Computed values

Sr2BeSb2 [Ibam] was studied in r²SCAN+rVV10, where its magnetic moment equals 0.00 μB/formula unit.
Within optB86b-vdW, Bi2Sn3Se6 [Cmcm] is found to have a total spin moment of 0.00 μB/formula unit.